{"compound": "WPd4Au", "space_group": "Pmmm", "method": "r²SCAN", "wavelength at the reflectance minimum [nm]": 460, "dip reflectivity R_dip [%]": 61}
{"compound": "intermetallic Y₃Sc₄Rh₄", "space_group": "Immm", "method": "r²SCAN", "wavelength at the reflectance minimum [nm]": 480, "dip reflectivity R_dip [%]": 42}
{"compound": "intermetallic V₂FeCo", "space_group": "P4/mmm", "method": "r²SCAN", "wavelength at the reflectance minimum [nm]": 600, "dip reflectivity R_dip [%]": 53}
{"compound": "intermetallic NbGa₃", "space_group": "I4/mmm", "method": "r²SCAN", "wavelength at the reflectance minimum [nm]": 550, "dip reflectivity R_dip [%]": 51}
{"compound": "intermetallic YRhIn", "space_group": "P-62m", "method": "r²SCAN", "wavelength at the reflectance minimum [nm]": 620, "dip reflectivity R_dip [%]": 45}
{"compound": "Sc3PdSe", "space_group": "Cmcm", "method": "r²SCAN", "wavelength at the reflectance minimum [nm]": 480, "dip reflectivity R_dip [%]": 33}
{"compound": "HfGeS", "space_group": "I4/mmm", "method": "r²SCAN", "wavelength at the reflectance minimum [nm]": 610, "dip reflectivity R_dip [%]": 35}
{"compound": "YCuAl2", "space_group": "Cmcm", "method": "r²SCAN", "wavelength at the reflectance minimum [nm]": 600, "dip reflectivity R_dip [%]": 42}
{"compound": "SrIrAl5", "space_group": "P4/mmm", "method": "r²SCAN", "wavelength at the reflectance minimum [nm]": 480, "dip reflectivity R_dip [%]": 48}
{"compound": "NiCuZn2", "space_group": "Fm-3m", "method": "r²SCAN", "wavelength at the reflectance minimum [nm]": 540, "dip reflectivity R_dip [%]": 43}
{"compound": "intermetallic Mg₂PtAl₆", "space_group": "P-3m1", "method": "r²SCAN", "wavelength at the reflectance minimum [nm]": 490, "dip reflectivity R_dip [%]": 66}
{"compound": "B2 AgCd", "method": "r²SCAN", "wavelength at the reflectance minimum [nm]": 620, "dip reflectivity R_dip [%]": 55}
{"compound": "CsCl-type HfPt", "method": "r²SCAN", "wavelength at the reflectance minimum [nm]": 420, "dip reflectivity R_dip [%]": 12}
{"compound": "intermetallic Sr₃Au₂Ga₄", "space_group": "C2/m", "method": "r²SCAN", "wavelength at the reflectance minimum [nm]": 410, "dip reflectivity R_dip [%]": 29}
{"compound": "Hf6C3ON2", "space_group": "C2/m", "method": "r²SCAN", "wavelength at the reflectance minimum [nm]": 410, "dip reflectivity R_dip [%]": 19}
{"compound": "intermetallic WCo₅", "space_group": "P-62m", "method": "r²SCAN", "wavelength at the reflectance minimum [nm]": 480, "dip reflectivity R_dip [%]": 58}